Calculated properties

Crystal; Space group; Theory; Remark; Result
tetragonal VFeAl; #107; r²SCAN; -; "elastic tensor component C11 214 GPa; elastic tensor component C12 52.5 GPa; elastic tensor component C13 99.4 GPa; elastic tensor component C33 198 GPa; elastic tensor component C44 111 GPa; elastic tensor component C66 141 GPa"
In3AlN4; Cm; r²SCAN; -; "elastic tensor component C44 65.1 GPa; elastic tensor component C55 74.9 GPa; elastic tensor component C66 60.6 GPa; elastic tensor component C15 16.0 GPa; elastic tensor component C25 -6.8 GPa; elastic tensor component C35 -4.2 GPa"
orthorhombic tellurium disulfide; #60; r2SCAN+rVV10; elastically unstable; "elastic tensor component C44 -16.7 GPa; elastic tensor component C55 2.9 GPa; elastic tensor component C66 7.7 GPa"
VFe2Pd9; P4/mmm; r²SCAN; -; "elastic tensor component C11 250 GPa; elastic tensor component C12 158 GPa; elastic tensor component C13 155 GPa; elastic tensor component C33 249 GPa; elastic tensor component C44 105 GPa; elastic tensor component C66 107 GPa"
orthorhombic CaV4O10; #25; r2SCAN+U; -; "elastic tensor component C11 200 GPa; elastic tensor component C12 96.0 GPa; elastic tensor component C13 31.2 GPa; elastic tensor component C22 172 GPa; elastic tensor component C23 26.4 GPa; elastic tensor component C33 43.5 GPa"
rhombohedral K2TiSi3O9; #146; r²SCAN; -; elastic tensor component C15 -4.3 GPa
tetragonal CaGa2Al2; #139; r²SCAN; -; "elastic tensor component C11 110 GPa; elastic tensor component C12 40.8 GPa; elastic tensor component C13 39.3 GPa; elastic tensor component C33 141 GPa; elastic tensor component C44 33.4 GPa; elastic tensor component C66 31.6 GPa"
monoclinic TaMoC; #12; r²SCAN; -; "elastic tensor component C11 466 GPa; elastic tensor component C12 185 GPa; elastic tensor component C13 185 GPa; elastic tensor component C22 525 GPa; elastic tensor component C23 113 GPa; elastic tensor component C33 489 GPa"
monoclinic Mg3Cu4Al7; #12; r²SCAN; -; elastic tensor component C46 4.2 GPa
triclinic Pr2MoB2O9; #2; r²SCAN; -; "elastic tensor component C44 35.2 GPa; elastic tensor component C55 52.4 GPa; elastic tensor component C66 37.4 GPa; elastic tensor component C14 5.4 GPa; elastic tensor component C15 -9.7 GPa; elastic tensor component C16 -7.5 GPa"
orthorhombic potassium gallium hydride; #62; r²SCAN; -; "elastic tensor component C44 4.8 GPa; elastic tensor component C55 7.8 GPa; elastic tensor component C66 10.2 GPa"
monoclinic ZnTiSiO5; #9; r²SCAN; -; "elastic tensor component C44 53.2 GPa; elastic tensor component C55 69.6 GPa; elastic tensor component C66 83.0 GPa; elastic tensor component C15 15.7 GPa; elastic tensor component C25 -8.2 GPa; elastic tensor component C35 -10.1 GPa"
CaSeO4; I41/a; r²SCAN; -; "elastic tensor component C11 160 GPa; elastic tensor component C12 69.5 GPa; elastic tensor component C13 54.9 GPa; elastic tensor component C33 124 GPa; elastic tensor component C44 41.1 GPa; elastic tensor component C66 52.2 GPa"
monoclinic Nb6CP2; #12; r²SCAN; -; elastic tensor component C46 -0.8 GPa
triclinic C9H11Cu2N15; #2; r2SCAN+rVV10; -; "elastic tensor component C24 -7.1 GPa; elastic tensor component C25 -5.1 GPa; elastic tensor component C26 -0.6 GPa; elastic tensor component C34 -4.0 GPa; elastic tensor component C35 -7.6 GPa; elastic tensor component C36 3.5 GPa"
monoclinic Cr2(PO4)Br; #14; r2SCAN+U; -; "elastic tensor component C11 196 GPa; elastic tensor component C12 44.0 GPa; elastic tensor component C13 38.0 GPa; elastic tensor component C22 151 GPa; elastic tensor component C23 10.2 GPa; elastic tensor component C33 130 GPa"